DFT results

- SnSiGe2 [Fmm2, No. 42]: MACE-MPA-0 (machine-learned potential) conventional cell volume 332.8 Å³, number of formula units Z 4
- Cr4In [P-1]: MACE-MPA-0 (machine-learned potential) conventional cell volume (5 atoms) 68.26 Å³
- Ag2Hg4Ni3F30 [R-3, No. 148]: r2SCAN+rVV10 conventional cell volume (hexagonal axes) 1480 Å³, number of atoms in the cell 117
- PbTe2 [P-3m1, No. 164]: optB86b-vdW conventional cell volume 99.21 Å³, number of atoms in the cell 3